Simulation summary

1. magnesium iridium phosphide (MgIrP) in P2_1/c, Pt-on-Ir substitution (Pt_Ir), 1-in-8 replacement: HSE06 energy of substitution 0.19 eV
2. glassy Hf27.4La12.9O30.4N29.2: r2SCAN (remark: a learned potential made the glass) static k value 23.684
3. CaYGa3 in Cmcm: r2SCAN Ca 3d PDOS at E_F (states/eV/Ca atom) 0.42, Y 4d PDOS at E_F (states/eV/Y atom) 0.96, Ga 4s PDOS at E_F (states/eV/Ga atom) 0.015, Ga 4p PDOS at E_F (states/eV/Ga atom) 0.44
4. C6H4N4O3Zn in P2_1/c, H-site vacancy (V_H), Wyckoff position 4e at (0.47, 0.63, 0.23), chemical potentials fixed by the host's decomposition products: r2SCAN+rVV10 with HSE06 band edges (remark: further charges may be stable) energy of defect formation with the Fermi level at the gap centre 1.63 eV
5. BaF22Sb2Xe5 in Fmmm, positive charge carriers (holes): r2SCAN + spin-orbit coupling (remark: The holes are so heavy that they may hop rather than move in bands, which the calculation assumes) maximum PF/τ at 300 K 2.8 ×10¹⁰ W/(m K² s), maximum PF/τ at 600 K 1.8 ×10¹⁰ W/(m K² s), maximum PF/τ at 900 K 1.3 ×10¹⁰ W/(m K² s)
6. Cd3S2Te in P3m1, (11-20) surface, slab thickness = 10.7 Å: r2SCAN+rVV10 surface ionization energy 5.68 eV
7. BrClHNa in Cm: r2SCAN+rVV10 NN H–Cl separation 1.43 Å, NN H–Br separation 1.85 Å, NN Na–Cl separation 2.85 Å
8. CoInZrS3 in Cmcm: r2SCAN S 3p orbital occupancy per atom 4.7, occupied S 3p band centre relative to the VBM -3.89 eV
9. SrZnCo(PO4)2 in P-1: r2SCAN+U C24 -7.9 GPa, C25 8.1 GPa, C26 5.8 GPa, C34 4.8 GPa, C35 7.8 GPa, C36 3.8 GPa
10. Cs2CuCl5 in I4mm: r2SCAN+rVV10 average electron effective mass 7.70 m_e
11. Mg2PN3 in Cmc21, -0.5% uniaxial strain along [001]: r2SCAN lowest Γ-point phonon frequency excluding acoustic modes (imaginary reported as negative) 243.2 cm^-1, direction-averaged optical dielectric constant 3.968, static refractive index n(0) averaged over directions 1.992
12. BaKO6TaTi in R3m: r2SCAN ρ 6.47 g/cm³, energy relative to competing phases 12 meV atom⁻¹, E_coh 6.41 eV atom⁻¹
13. As3GeHf4 in P-3m1: r2SCAN free-carrier plasma energy without interband screening 3.51 eV, minimum Drude plasma frequency over polarization directions 2.59 eV, lowest plasmon energy 19.01 eV, −ε_1/ε_2 at 633 nm 0.03, α_s (opaque sample) 49 %, T_vis of a 10 nm film 33 %
14. amorphous Ge50Se30Te20: r2SCAN+rVV10 (remark: a learned potential made the glass; this method failed its lab check; its conductivities tend to be low) thermal conductivity at 300 K from Allen-Feldman theory 0.183 W m-1 K-1, heat diffusivity at 300 K 0.130 mm²/s
15. KCuMnCl6 in C2: r2SCAN+U+rVV10 hole effective mass along the b axis 9.6 m_e, hole effective mass at 2 degrees from the direction perpendicular to the bc plane 12 m_e, m* of holes at 2° from the c-axis 38 m_e
16. Nb2O14S3 in Pna2_1, interstitial H atom (H_i), at the allowed chemical potentials that minimize its formation energy: r2SCAN with HSE06 band edges E_form at the VBM (q = +1) -2.74 eV, E_form at the VBM (q = 0) 0.96 eV, E_form at the VBM (q = -1) 5.53 eV
17. Li2O6PV in Pna2_1, electron carriers: HSE06 + spin-orbit coupling (remark: The electrons are so heavy that they may hop rather than move in bands, which the calculation assumes) thermopower at 600 K for a doping level of 1e+18 cm⁻³ -795 μV/K, thermopower at 600 K for a doping level of 1e+19 cm⁻³ -596 μV/K, thermopower at 600 K for a doping level of 1e+20 cm⁻³ -398 μV/K, thermopower at 600 K for a doping level of 1e+21 cm⁻³ -198 μV/K
18. BaCm(CO3)2F in R-3m: r2SCAN electron density-of-states effective mass 20 m_e, 300 K effective density of conduction-band states N_C 2.3e+21 cm⁻³, spacing of the two lowest conduction bands in the spin channel of the CBM 0.00 eV, m_h* 2.6 m_e, DOS effective mass m*_DOS (holes) 3.2 m_e, valence band effective density of states N_v at 300 K 1.4e+20 cm⁻³
19. cesium thallium copper bromide (Cs2TlCu2Br7) in I4/mmm: HSE06 calculated band gap with SOC 0.00 eV
20. Ti5MoRh4 in P4/mmm: r2SCAN Ti 3d orbital occupancy per atom 2.8, occupied Ti 3d band center relative to the Fermi level -2.52 eV, Mo 4d orbital occupancy per atom 5.5, occupied Mo 4d band center relative to the Fermi level -1.93 eV, Rh 4d orbital occupancy per atom 8.3, occupied Rh 4d band center relative to the Fermi level -3.55 eV
21. intermetallic Y5RuIn4 in P4/mmm: r2SCAN density of states at the Fermi energy 0.45 per eV per atom
22. Sc5As3 in P63/mcm: r2SCAN formation enthalpy -1.23 eV atom⁻¹
23. C26H32N6NiO8 in P-1: r2SCAN+rVV10 Ni local moment 1.63 μ_B
24. VFe2Pt8 in C2/m: r2SCAN V local moment -1.61 μ_B, Fe local moment 3.41 μ_B